Task: estimate the PBE+U result for CaO12Rh4V3 (space group Im-3).
Answer: unit cell volume 438.4 Å³ and number of formula units Z 2

Task: estimate the r²SCAN result for B3NaO5 (space group Pna2_1).
Answer: unit cell volume (Z = 4) 349.9 Å³ and volume per atom 9.720 Å³

Task: estimate the r2SCAN+rVV10 result for As2Cd (space group I4_122).
Answer: unit cell volume (Z = 4) 298.4 Å³

Q: What does r²SCAN give for HfN3W2 (space group I4/mmm)?
A: The conventional cell volume is 130.5 Å³ and the number of formula units Z is 2.

Q: What does r²SCAN give for Ag2CaS4Sn (space group I-42m)?
A: The unit-cell volume is 409.5 Å³ and the number of atoms in the cell is 16.

Q: What does GGA-PBE give for Ir2Ru (space group P-3m1)?
A: The unit cell volume is 42.64 Å³ and the number of atoms in the cell is 3.

Q: What does r2SCAN+D4 give for Bi4LiPt2 (space group R-3m)?
A: The unit cell volume (hexagonal axes, 21 atoms) is 517.9 Å³.

Q: What does EAM (force field) give for PbTi5 (space group Cmmm) (remark: doubtful: it relaxed to a cell whose proportions differ from the given one's by over 8%)?
A: The volume of the unit cell (Z = 2) is 249.2 Å³.

Q: What does r2SCAN+rVV10 give for ClCs2HO (space group P2_1/m)?
A: The volume of the conventional unit cell (10 atoms) is 273.1 Å³.

Task: estimate the HSE06+D3 result for C18GeSi17 (space group Pm).
Answer: unit cell volume (Z = 1) 365.0 Å³ and volume per atom 10.14 Å³

Q: What does HSE06+D3 give for BiSbSe2Te (space group R3m)?
A: The unit cell volume (hexagonal axes) is 417.6 Å³, the number of atoms in the cell is 15 and the volume per atom is 27.84 Å³.

Q: What does GGA-PBEsol give for TaTi3O8 (space group Pmmm)?
A: The conventional cell volume is 128.8 Å³ and the number of atoms in the cell is 12.

Task: estimate the r²SCAN result for Ba2NiPt2 (space group P-3m1).
Answer: cell volume V (5 atoms) 159.9 Å³ and volume per atom 31.99 Å³

Q: What does r2SCAN+rVV10 give for Cs2AgBiBr6 (space group Fm-3m)?
A: The unit-cell volume is 1418 Å³ and the number of atoms in the cell is 40.

Task: estimate the GGA-PBE result for Ca2AlTaO6 (space group P4/mmm).
Answer: cell volume (10 atoms) 117.8 Å³ and volume per atom 11.78 Å³

Task: estimate the GGA-PBEsol result for NiPd5 (space group C2/m).
Answer: unit cell volume (12 atoms) 167.9 Å³

Task: estimate the LDA result for As3IrSi5 (space group P1).
Answer: unit-cell volume (9 atoms) 163.5 Å³

Q: What does rev-vdW-DF2 give for As4N3NaO6 (space group P6/mmm)?
A: The conventional cell volume is 222.8 Å³ and the number of atoms in the cell is 14.

Q: What does r²SCAN give for GaMnZn2 (space group I4/mmm)?
A: The cell volume is 114.6 Å³ and the number of atoms in the cell is 8.

Q: What does r²SCAN give for Hg6PbTe7 (space group R3m)?
A: The unit cell volume (hexagonal axes) is 1561 Å³, the number of formula units Z is 3 and the volume per atom is 37.16 Å³.

Task: estimate the r²SCAN result for Mg8S6SeTe (space group I-42m).
Answer: cell volume 774.6 Å³ and number of formula units Z 2

Task: estimate the r²SCAN result for HfZrN (space group P3m1).
Answer: unit cell volume (Z = 1) 47.85 Å³ and volume per atom 15.95 Å³

Q: What does r2SCAN+rVV10 give for O16Rb9Sc8 (space group Cmmm)?
A: The cell volume (Z = 2) is 1313 Å³ and the volume per atom is 19.89 Å³.

Task: estimate the r2SCAN+D4 result for B1 OSr.
Answer: unit cell volume 136.5 Å³ and number of atoms in the cell 8